Simulation summary

## SnSTe in P63mc
r²SCAN+D3(BJ) results
lowest zone-centre optic mode frequency (negative when imaginary): 24.86 1/cm